Simulation summary

crystal & symmetry & system & functional & result \\
\hline
K$_2$Ge$_3$Cl$_8$ & C2/m & - & r²SCAN+rVV10 shifted to the HSE06 gap & index of refraction at 589 nm along a principal axis tilted 5° from a 1.98; refractive index n$_b$ at 589 nm 2.00; refractive index at 589 nm nearly normal to the ab plane 2.03 \\
RbZn2(HPO4)(PO4) & P-1 & - & r²SCAN shifted to the HSE06 gap & refractive index at 589 nm at 42° to the c axis 1.53; index of refraction at 589 nm along a principal axis tilted 28° from a 1.54; n (λ = 589 nm, E at 24° to b) 1.55 \\
Na2GdYO4 & I-4m2 & - & r²SCAN shifted to the HSE06 gap & ordinary refractive index at 589 nm 1.86; refractive index n$_c$ at 589 nm 1.90 \\
indium gallium aluminum selenide (In$_2$GaAlSe$_6$) & C2/c & - & r²SCAN+rVV10 shifted to the HSE06 gap & refractive index at 589 nm at 15° to the c axis 3.03; refractive index n$_b$ at 589 nm 3.14; index of refraction at 589 nm along a principal axis tilted 45° from a 3.18 \\
RbBiMn2Cl8 & P-1 & - & r²SCAN+U+rVV10 shifted to the HSE06 gap & index of refraction at 589 nm along a principal axis tilted 24° from a 1.89; n (λ = 589 nm, E at 39° to b) 1.93; refractive index at 589 nm at 42° to the c axis 1.96 \\
silver chromium fluoride (AgCrF$_4$) & P2$_1$/c & - & r²SCAN+U shifted to the HSE06 gap & refractive index at 589 nm at 13° to the c axis 1.65; refractive index n$_b$ at 589 nm 1.67; index of refraction at 589 nm along a principal axis tilted 21° from a 1.73 \\
strontium samarium copper telluride (SrSmCuTe$_3$) & Cmcm & - & r²SCAN+rVV10 shifted to the HSE06 gap & RI at 589 nm (along a) 3.32; refractive index n$_b$ at 589 nm 3.32; refractive index n$_c$ at 589 nm 3.40 \\
strontium magnesium zirconium sulfide (Sr$_2$MgZrS$_5$) & Cmc2$_1$ & - & r²SCAN shifted to the HSE06 gap & RI at 589 nm (along a) 2.63; refractive index n$_b$ at 589 nm 2.63; refractive index n$_c$ at 589 nm 2.46 \\
KNaNdNbO$_5$ & P4/nmm & - & r²SCAN shifted to the HSE06 gap & ordinary refractive index at 589 nm 1.91; refractive index n$_c$ at 589 nm 1.89 \\
cesium zinc titanium selenide (Cs$_2$ZnTiSe$_4$) & Fddd & - & r²SCAN+rVV10 shifted to the HSE06 gap & RI at 589 nm (along a) 2.40; refractive index n$_b$ at 589 nm 2.25; refractive index n$_c$ at 589 nm 2.22 \\
C$_6$H$_{15}$CdN$_9$O$_3$ & Cc & - & r²SCAN+rVV10 shifted to the HSE06 gap & index of refraction at 589 nm along a principal axis tilted 26° from a 1.58; refractive index n$_b$ at 589 nm 1.71; refractive index at 589 nm at 35° to the c axis 1.72 \\
SrZnOS & Pbca & - & r²SCAN shifted to the HSE06 gap & RI at 589 nm (along a) 2.04; refractive index n$_b$ at 589 nm 2.19; refractive index n$_c$ at 589 nm 2.06 \\
barium nickel chloride (BaNiCl$_6$) & R$\bar{3}$m & under 4 GPa pressure & GGA-PBEsol & refractive index n (λ = 589 nm) 1.442; absorption index k at 589 nm 1.444; refractive index n (λ = 193 nm) 2.283; absorption index k at 193 nm 0.368 \\
rubidium mercury neptunium bromide (Rb$_2$HgNpBr$_6$) & R$\bar{3}$ & - & r²SCAN+rVV10 shifted to the HSE06 gap & ordinary refractive index at 589 nm 1.20; refractive index n$_c$ at 589 nm 1.18 \\
LaBiTe & Pnma & - & r²SCAN shifted to the HSE06 gap with spin–orbit coupling & RI at 589 nm (along a) 4.59; refractive index n$_b$ at 589 nm 3.59; refractive index n$_c$ at 589 nm 4.12 \\
AuSe$_4$S$_2$Cl$_2$ & P$\bar{1}$ & - & r²SCAN+rVV10 shifted to the HSE06 gap & index of refraction at 589 nm along a principal axis tilted 18° from a 2.21; refractive index at 589 nm at 48° to the c axis 3.00; n (λ = 589 nm, E at 34° to b) 3.45 \\
LiHgSBr & Pmma & - & r²SCAN+rVV10 shifted to the HSE06 gap & RI at 589 nm (along a) 2.23; refractive index n$_b$ at 589 nm 1.96; refractive index n$_c$ at 589 nm 2.23 \\
CuMg30MnO32 & P4/mmm & - & r²SCAN+U shifted to the HSE06 gap & ordinary refractive index at 589 nm 1.72; refractive index n$_c$ at 589 nm 2.65 \\
gadolinium neptunium chloride (GdNpCl$_6$) & C2 & - & r²SCAN+rVV10 shifted to the HSE06 gap & refractive index at 589 nm nearly normal to the ab plane 1.71; index of refraction at 589 nm along a principal axis tilted 31° from a 1.75; n (λ = 589 nm, E at 31° to b) 1.79 \\
NiScAlO4 & Imma & - & r²SCAN+U shifted to the HSE06 gap & RI at 589 nm (along a) 1.92; refractive index n$_b$ at 589 nm 1.94; refractive index n$_c$ at 589 nm 1.94 \\
PbCuMn2Cl8 & Cmmm & - & r²SCAN+U+rVV10 shifted to the HSE06 gap & RI at 589 nm (along a) 2.52; refractive index n$_b$ at 589 nm 1.88; refractive index n$_c$ at 589 nm 2.43 \\
thallium yttrium sulfide (TlYS$_2$) & R$\bar{3}$m & - & r²SCAN+rVV10 shifted to the HSE06 gap & ordinary refractive index at 589 nm 2.71; refractive index n$_c$ at 589 nm 2.82 \\
hexagonal Bi$_2$Ge$_2$Te$_5$ & P$\bar{3}$m1 & - & r²SCAN+rVV10 shifted to the HSE06 gap & ordinary refractive index at 589 nm 6.02; refractive index n$_c$ at 589 nm 6.30 \\
Cs2Cr(NO3)5 & P3221 & - & r²SCAN+U shifted to the HSE06 gap & ordinary refractive index at 589 nm 1.69; refractive index n$_c$ at 589 nm 1.59 \\